DFT results

- Y<sub>3</sub>AuO (Cmcm): r²SCAN middle principal plasma frequency normalised by the highest 0.91, α<sub>sol</sub> (flat surface) 47 %, luminous transmittance in daylight (10 nm film) 37 %, Q<sub>LSP</sub> (−ε′/ε″) at 633 nm 0.20, reflectivity R(λ = 633 nm) 53 %, polarization contrast in reflectance at 633 nm 10 points
- V<sub>3</sub>Rh<sub>5</sub> (Amm2): r²SCAN middle principal plasma frequency normalised by the highest 0.88, α<sub>sol</sub> (flat surface) 31 %, luminous transmittance in daylight (10 nm film) 8 %, Q<sub>LSP</sub> (−ε′/ε″) at 633 nm 0.08, reflectivity R(λ = 633 nm) 70 %, polarization contrast in reflectance at 633 nm 2 points
- Ho<sub>2</sub>FeAl<sub>3</sub> (R-3m): r²SCAN+rVV10 middle principal plasma frequency normalised by the highest 0.90, α<sub>sol</sub> (flat surface) 42 %, luminous transmittance in daylight (10 nm film) 25 %, Q<sub>LSP</sub> (−ε′/ε″) at 633 nm 0.06, reflectivity R(λ = 633 nm) 54 %, polarization contrast in reflectance at 633 nm 0 points